| formula | space group | method | cell volume [Å³] | number of atoms in the cell |
|---|---|---|---|---|
| BaAgGa3 | I4mm, #107 | PET-OMat-S (machine-learned potential) | 238.9 | 10 |